Experimentally, MgAg (Pm-3m) has a C44 of 48 GPa (B2, single crystal, 298 K). Calculations on B2 MgAg in Pm-3m with AM05 yield an elastic stiffness constant C33 of 88.1 GPa, an elastic stiffness constant C44 of 55.3 GPa and an elastic stiffness constant C66 of 55.3 GPa.
Calculations on the (101) surface of DyCoC in P42/mmc (ending in half a plane of Co over Dy) with r²SCAN yield a displacement of surface cobalt atoms away from the middle of the slab of -0.58 Å.